Calculated properties

Within DFT (LDA), wurtzite zinc monoselenide is found to have a conventional cell volume (4 atoms) of 86.96 Å³.

Within r²SCAN+D3, L21 GaTiNi₂ is found to have a cell volume of 195.0 Å³ and a number of formula units Z of 4.

Within MACE-MPA-0 (machine-learned potential), PtBa₃O₄ (I4/mmm) is found to have a conventional cell volume (16 atoms) of 305.8 Å³.

TiPbO₂S (P4/mmm) was studied in DFT (LDA), where its unit cell volume (5 atoms) equals 73.53 Å³.

Within PBE+D3(BJ), Sb₂Se₂Te (R3m) is found to have a unit-cell volume (hexagonal axes) of 417.7 Å³ and a number of atoms in the cell of 15.

fluorite-type SnO2 (Fm-3m) was studied in rev-vdW-DF2, where its cell volume (12 atoms) equals 133.2 Å³.

Au₂SrGe₂ (I4/mmm) was studied in TPSS, where its unit-cell volume (Z = 2) equals 224.5 Å³.

Within SCAN+rVV10, PuIn3 (Pm-3m) (remark: not the ground state) is found to have a conventional cell volume (4 atoms) of 96.61 Å³ and a volume per atom of 24.15 Å³.